Computed values

Task: estimate the r²SCAN result for tetragonal Hf2ZrNi4Bi2Sb2 [I-42m].
Answer: basal-plane hole effective mass 0.37 m0

Q: What does r2SCAN+rVV10 give for monoclinic Tl3GeF7 [Cm]?
A: The hole effective mass along the c axis is 0.82 m0, the b-axis hole effective mass is 1.7 m0 and the m_h* normal to the bc plane is 17 m0.

Task: estimate the r2SCAN+rVV10 result for tetragonal MgMn3Te4 [P-4m2].
Answer: basal-plane hole effective mass 3.6 m0 and hole effective mass along the c axis 3.2 m0

Q: What does r²SCAN give for trigonal Sr2(OH)2ICl [P3m1]?
A: The basal-plane hole effective mass is 1.0 m0.

Task: estimate the r2SCAN+rVV10 result for monoclinic PbOsBr6 [C2/c].
Answer: hole effective mass at 6° from the c axis 3.0 m0, b-axis hole effective mass 8.0 m0 and valence-band hole effective mass at an angle of 6° to the reciprocal axis a* 14 m0

Q: What does r²SCAN give for triclinic CuGeF6 [P-1]?
A: The m_h* (22° from c*) is 8.2 m0 and the hole eff. mass (4° from a) is 36 m0.

Q: What does r²SCAN give for Mg3B7O13F [R3c]?
A: The basal-plane hole effective mass is 7.6 m0 and the hole effective mass along the c axis is 2.8 m0.

Task: estimate the r2SCAN+rVV10 result for tetragonal Ba2Se3 [I4_1md].
Answer: basal-plane hole effective mass 0.82 m0 and hole effective mass along the c axis 13 m0

Task: estimate the r2SCAN+rVV10 result for triclinic C6H6LaNO8S [P-1].
Answer: hole effective mass at 5° from the c axis 7.3 m0 and hole eff. mass (2° from a) 9.8 m0

Q: What does r²SCAN give for BaNb2V2O11 [R-3m]?
A: The basal-plane hole effective mass is 1.5 m0.

Task: estimate the r²SCAN result for hexagonal Na2CO3.
Answer: basal-plane hole effective mass 1.6 m0 and hole effective mass along the c axis 17 m0

Q: What does r2SCAN+rVV10 give for C12H12CrO6 [R3c]?
A: The hole effective mass along the c axis is 30 m0.

Q: What does r2SCAN+rVV10 give for monoclinic Cs2NaInBr4 [P2/m]?
A: The hole eff. mass (3° from a) is 1.1 m0, the b-axis hole effective mass is 1.9 m0 and the m_h* (3° from c*) is 2.6 m0.

Task: estimate the r2SCAN+U result for rhombohedral TmNi2SbO6 [R3].
Answer: basal-plane hole effective mass 7.9 m0 and hole effective mass along the c axis 5.4 m0

Q: What does r2SCAN+rVV10 give for orthorhombic BiClF2 [Cmcm]?
A: The b-axis hole effective mass is 0.73 m0, the hole effective mass along the c axis is 2.3 m0 and the a-axis hole effective mass is 6.3 m0.

Q: What does r²SCAN give for monoclinic LiAg2PaS4 [P2/m]?
A: The hole eff. mass (20° from a) is 0.30 m0, the b-axis hole effective mass is 1.1 m0 and the m_h* (20° from c*) is 1.1 m0.

Q: What does r2SCAN+rVV10 give for triclinic BiC3N3H6S6 [P-1]?
A: The hole effective mass m_h* at 16° to the [110] axis is 3.6 m0, the valence-band hole effective mass at an angle of 26° to the reciprocal axis a* is 4.9 m0 and the m_h* (17° from c*) is 13 m0.

Task: estimate the r2SCAN+rVV10 result for triclinic C20H34N6NiO4 [P-1].
Answer: hole effective mass m_h* at 7° to the [110] axis 38 m0

Task: estimate the r2SCAN+rVV10 result for rhombohedral K2CaGeCl6 [R3].
Answer: basal-plane hole effective mass 2.0 m0 and hole effective mass along the c axis 1.9 m0

Q: What does r2SCAN+rVV10 give for rhombohedral CsICl2 [R-3m]?
A: The basal-plane hole effective mass is 2.2 m0 and the hole effective mass along the c axis is 0.94 m0.

Task: estimate the r2SCAN+rVV10 result for triclinic C25H25BrO5 [P1].
Answer: hole effective mass m_h* at 11° to the [11−1] axis 9.4 m0

Q: What does r2SCAN+rVV10 give for triclinic CsTlSnS3 [P-1]?
A: The hole eff. mass (14° from a) is 1.0 m0, the hole effective mass m_h* at 18° to the [10−1] axis is 2.3 m0 and the hole mass 15° off the (010) normal is 2.3 m0.

Q: What does r2SCAN+rVV10 give for tetragonal MgBeTe2 [I-42d]?
A: The basal-plane hole effective mass is 0.67 m0 and the hole effective mass along the c axis is 0.61 m0.

Task: estimate the r2SCAN+U result for monoclinic BaFeF5 [P2_1/c].
Answer: b-axis hole effective mass 7.1 m0

Task: estimate the r2SCAN+U result for Cr2Ti5O13 [P-1].
Answer: b-axis hole effective mass 10 m0

Task: estimate the r²SCAN result for tetragonal Zn4AsNI2 [I-4].
Answer: basal-plane hole effective mass 0.67 m0 and hole effective mass along the c axis 1.0 m0

Q: What does r2SCAN+rVV10 give for orthorhombic BaPbSe2 [Pmm2]?
A: The b-axis hole effective mass is 0.37 m0, the hole effective mass along the c axis is 0.46 m0 and the a-axis hole effective mass is 0.56 m0.

Q: What does r²SCAN give for trigonal NaBaCuF6 [P312]?
A: The basal-plane hole effective mass is 24 m0.

Task: estimate the r2SCAN+rVV10 result for monoclinic HfGeSe6 [C2/m].
Answer: hole effective mass at 17° from the c axis 0.27 m0, b-axis hole effective mass 0.46 m0 and valence-band hole effective mass at an angle of 17° to the reciprocal axis a* 3.8 m0

Q: What does r2SCAN+rVV10 give for triclinic CdBrCl2 [P-1]?
A: The a-axis hole effective mass is 1.1 m0.

Task: estimate the r2SCAN+rVV10 result for orthorhombic MgZn2Cl6 [Ibam].
Answer: a-axis hole effective mass 3.3 m0, hole effective mass along the c axis 4.6 m0 and b-axis hole effective mass 7.6 m0

Q: What does r2SCAN+U give for orthorhombic KNa2FeO3 [Pnma]?
A: The hole effective mass along the c axis is 5.8 m0, the b-axis hole effective mass is 11 m0 and the a-axis hole effective mass is 15 m0.